IrP3O9 [P-1], Ir vacancy, site 1a at 0 0 0 / r2SCAN with HSE06 band edges (remark: further charges may be stable) / E_ZPL (electron capture, initial charge -2) 1.59 eV / Franck–Condon shift for electron capture at charge -2 0.70 eV / avg. phonon energy (e⁻ capture at q = -2) 115 meV / lower bound on the HR factor for electron capture at charge -2 6.1 / classical ΔEb for nonradiative electron capture at charge -2 0.29 eV / peak photon energy emitted if electron capture by the -2 charge state is radiative 0.89 eV
löllingite (iron diarsenide), O(As) / r2SCAN with HSE06 band edges / zero-phonon energy for hole capture at a centre of charge 0 0.92 eV / lattice relaxation energy for hole capture by the 0 charge state 0.20 eV / mean energy of the phonons coupled to hole capture by a centre of charge 0 37 meV / Huang–Rhys factor S (lower bound, hole capture, q = 0) 5.5 / classical activation energy for non-radiative capture of a hole by the defect with charge 0 0.63 eV / peak emission energy Eem for hole capture at charge 0 (if radiative) 0.71 eV
bridgmanite (magnesium metasilicate) [Pnma], N(O), crystallographic site 8d, x/a = 0.2, y/b = 0.55, z/c = 0.7 / r2SCAN with HSE06 band edges / E_ZPL (electron capture, initial charge 0) 5.08 eV
antimony(III) sulfide [C2/m], Mn(Sb), crystallographic site 4i, (x, y, z) = (0.13, 0, 0.49) / r2SCAN+rVV10 with HSE06 band edges (remark: further charges may be stable) / E_ZPL (electron capture, initial charge 0) 0.99 eV / Franck–Condon shift for electron capture at charge 0 0.54 eV / avg. phonon energy (e⁻ capture at q = 0) 29 meV / lower bound on the HR factor for electron capture at charge 0 18.4 / classical ΔEb for nonradiative electron capture at charge 0 0.10 eV / peak photon energy emitted if electron capture by the 0 charge state is radiative 0.45 eV
BS3Tl3 [P21/m], S(B) / r2SCAN with HSE06 band edges / E_ZPL (electron capture, initial charge 0) 0.99 eV / Franck–Condon shift for electron capture at charge 0 0.38 eV / avg. phonon energy (e⁻ capture at q = 0) 28 meV / classical ΔEb for nonradiative electron capture at charge 0 0.25 eV / peak photon energy emitted if electron capture by the 0 charge state is radiative 0.61 eV / emission FWHM at 300 K for electron capture in charge state 0 0.35 eV
γ-Y2Si2O7 [P21/c], Si vacancy / r2SCAN with HSE06 band edges / E_ZPL (electron capture, initial charge -3) 2.83 eV / Franck–Condon shift for electron capture at charge -3 1.52 eV / avg. phonon energy (e⁻ capture at q = -3) 62 meV / lower bound on the HR factor for electron capture at charge -3 24.4 / classical ΔEb for nonradiative electron capture at charge -3 0.28 eV / peak photon energy emitted if electron capture by the -3 charge state is radiative 1.30 eV
zinc blende cadmium(II) telluride [F-43m], Ti(i) / r2SCAN+rVV10 with HSE06 band edges (remark: further charges may be stable) / zero-phonon energy for hole capture at a centre of charge +1 0.97 eV / lattice relaxation energy for hole capture by the +1 charge state 0.20 eV / mean energy of the phonons coupled to hole capture by a centre of charge +1 15 meV / Huang–Rhys factor S (lower bound, hole capture, q = +1) 13.2 / classical activation energy for non-radiative capture of a hole by the defect with charge +1 0.74 eV / peak emission energy Eem for hole capture at charge +1 (if radiative) 0.77 eV
defect chalcopyrite ZnGa2Te4 [I-4], Ga vacancy, site 2b at 0 0 0.5 / r2SCAN+rVV10 with HSE06 band edges / E_ZPL (electron capture, initial charge -2) 0.59 eV / Franck–Condon shift for electron capture at charge -2 0.18 eV / avg. phonon energy (e⁻ capture at q = -2) 16 meV / lower bound on the HR factor for electron capture at charge -2 10.8 / classical ΔEb for nonradiative electron capture at charge -2 0.24 eV / peak photon energy emitted if electron capture by the -2 charge state is radiative 0.41 eV
Cd2MgS3 [Imm2], N(S), Wyckoff position 2b at (0, 0.5, 0.27) / r2SCAN with HSE06 band edges (remark: further charges may be stable) / E_ZPL (electron capture, initial charge 0) 1.90 eV / Franck–Condon shift for electron capture at charge 0 0.54 eV / avg. phonon energy (e⁻ capture at q = 0) 32 meV / lower bound on the HR factor for electron capture at charge 0 16.9 / classical ΔEb for nonradiative electron capture at charge 0 0.85 eV / peak photon energy emitted if electron capture by the 0 charge state is radiative 1.36 eV
calcium difluoride [Pnma], Sc(Ca) / r2SCAN with HSE06 band edges / zero-phonon energy for hole capture at a centre of charge 0 7.84 eV / lattice relaxation energy for hole capture by the 0 charge state 2.04 eV / mean energy of the phonons coupled to hole capture by a centre of charge 0 43 meV / Huang–Rhys factor S (lower bound, hole capture, q = 0) 47.1 / classical activation energy for non-radiative capture of a hole by the defect with charge 0 4.13 eV / peak emission energy Eem for hole capture at charge 0 (if radiative) 5.80 eV
CdO6Rb2Se2 [R-3m], V(O) / r2SCAN with HSE06 band edges / E_ZPL (electron capture, initial charge +1) 3.16 eV / Franck–Condon shift for electron capture at charge +1 0.93 eV / avg. phonon energy (e⁻ capture at q = +1) 67 meV / classical ΔEb for nonradiative electron capture at charge +1 1.34 eV / peak photon energy emitted if electron capture by the +1 charge state is radiative 2.23 eV / emission FWHM at 300 K for electron capture in charge state +1 0.63 eV
Li2O [Fm-3m], interstitial H / r2SCAN with HSE06 band edges / E_ZPL (electron capture, initial charge 0) 3.40 eV / Franck–Condon shift for electron capture at charge 0 1.42 eV / avg. phonon energy (e⁻ capture at q = 0) 80 meV / lower bound on the HR factor for electron capture at charge 0 17.8 / classical ΔEb for nonradiative electron capture at charge 0 0.69 eV / peak photon energy emitted if electron capture by the 0 charge state is radiative 1.98 eV
Ge(SO3)2 [P21/c], Dy on Ge's site / r2SCAN with HSE06 band edges (remark: further charges may be stable) / E_ZPL (electron capture, initial charge 0) 2.77 eV / Franck–Condon shift for electron capture at charge 0 1.70 eV / peak photon energy emitted if electron capture by the 0 charge state is radiative 1.07 eV / emission FWHM at 300 K for electron capture in charge state 0 0.85 eV
O8SnTe3 [Ia-3], Sn(Te) / r2SCAN with HSE06 band edges (remark: further charges may be stable) / zero-phonon energy for hole capture at a centre of charge -1 2.49 eV / lattice relaxation energy for hole capture by the -1 charge state 1.10 eV / mean energy of the phonons coupled to hole capture by a centre of charge -1 45 meV / Huang–Rhys factor S (lower bound, hole capture, q = -1) 24.6 / classical activation energy for non-radiative capture of a hole by the defect with charge -1 0.44 eV / peak emission energy Eem for hole capture at charge -1 (if radiative) 1.39 eV
GeSSe [P21/c], F(S) / r2SCAN+rVV10 with HSE06 band edges / zero-phonon energy for hole capture at a centre of charge 0 1.38 eV / lattice relaxation energy for hole capture by the 0 charge state 0.90 eV / mean energy of the phonons coupled to hole capture by a centre of charge 0 16 meV / Huang–Rhys factor S (lower bound, hole capture, q = 0) 57.2 / classical activation energy for non-radiative capture of a hole by the defect with charge 0 0.06 eV
BaO3Sr2 [P-3m1], O(i) / r2SCAN with HSE06 band edges (remark: further charges may be stable) / zero-phonon energy for hole capture at a centre of charge -2 2.24 eV / lattice relaxation energy for hole capture by the -2 charge state 1.17 eV / mean energy of the phonons coupled to hole capture by a centre of charge -2 23 meV / Huang–Rhys factor S (lower bound, hole capture, q = -2) 50.1 / classical activation energy for non-radiative capture of a hole by the defect with charge -2 0.25 eV / peak emission energy Eem for hole capture at charge -2 (if radiative) 1.08 eV
chalcopyrite AsGa2P, As(Ga) / r2SCAN with HSE06 band edges / E_ZPL (electron capture, initial charge +1) 1.15 eV / Franck–Condon shift for electron capture at charge +1 0.20 eV / avg. phonon energy (e⁻ capture at q = +1) 31 meV / lower bound on the HR factor for electron capture at charge +1 6.4 / classical ΔEb for nonradiative electron capture at charge +1 1.13 eV / peak photon energy emitted if electron capture by the +1 charge state is radiative 0.95 eV
α-yttrium sulfide fluoride, V(S) / r2SCAN with HSE06 band edges (remark: further charges may be stable) / zero-phonon energy for hole capture at a centre of charge +1 2.06 eV / mean energy of the phonons coupled to hole capture by a centre of charge +1 30 meV
α-strontium carbodiimide [Pnma], Li(Sr) / r2SCAN with HSE06 band edges (remark: further charges may be stable) / E_ZPL (electron capture, initial charge 0) 3.48 eV / Franck–Condon shift for electron capture at charge 0 0.87 eV / avg. phonon energy (e⁻ capture at q = 0) 55 meV / lower bound on the HR factor for electron capture at charge 0 15.8 / classical ΔEb for nonradiative electron capture at charge 0 1.96 eV / peak photon energy emitted if electron capture by the 0 charge state is radiative 2.61 eV
Al4As3Sb [P-43m], Mn(Al) / r2SCAN+rVV10 with HSE06 band edges / E_ZPL (electron capture, initial charge 0) 0.74 eV / Franck–Condon shift for electron capture at charge 0 0.16 eV / avg. phonon energy (e⁻ capture at q = 0) 33 meV / peak photon energy emitted if electron capture by the 0 charge state is radiative 0.57 eV
scheelite-type SrMoO4 [I41/a], Cl on O's site / r2SCAN with HSE06 band edges / zero-phonon energy for hole capture at a centre of charge 0 3.43 eV / lattice relaxation energy for hole capture by the 0 charge state 0.84 eV / mean energy of the phonons coupled to hole capture by a centre of charge 0 82 meV / Huang–Rhys factor S (lower bound, hole capture, q = 0) 10.3 / classical activation energy for non-radiative capture of a hole by the defect with charge 0 1.99 eV / peak emission energy Eem for hole capture at charge 0 (if radiative) 2.59 eV
Ba3F10Hf [Cmcm], Al(Hf) / r2SCAN with HSE06 band edges (remark: further charges may be stable) / E_ZPL (electron capture, initial charge 0) 5.52 eV / Franck–Condon shift for electron capture at charge 0 2.60 eV / avg. phonon energy (e⁻ capture at q = 0) 49 meV / classical ΔEb for nonradiative electron capture at charge 0 0.82 eV / peak photon energy emitted if electron capture by the 0 charge state is radiative 2.92 eV / emission FWHM at 300 K for electron capture in charge state 0 0.98 eV
RbZn(HSeO3)2Cl [P2/c], F on O's site, site 4g at 0.03 0.22 0.93 / r2SCAN with HSE06 band edges / zero-phonon energy for hole capture at a centre of charge -1 3.32 eV / lattice relaxation energy for hole capture by the -1 charge state 1.32 eV / mean energy of the phonons coupled to hole capture by a centre of charge -1 81 meV / classical activation energy for non-radiative capture of a hole by the defect with charge -1 0.76 eV / peak emission energy Eem for hole capture at charge -1 (if radiative) 2.00 eV / free-to-bound emission linewidth at 300 K (hole capture in charge state -1) 0.80 eV
P4SiSnZn2 [I-4], As(Si) / r2SCAN with HSE06 band edges / zero-phonon energy for hole capture at a centre of charge 0 1.30 eV / lattice relaxation energy for hole capture by the 0 charge state 0.20 eV / mean energy of the phonons coupled to hole capture by a centre of charge 0 34 meV / Huang–Rhys factor S (lower bound, hole capture, q = 0) 5.9 / classical activation energy for non-radiative capture of a hole by the defect with charge 0 1.53 eV / peak emission energy Eem for hole capture at charge 0 (if radiative) 1.11 eV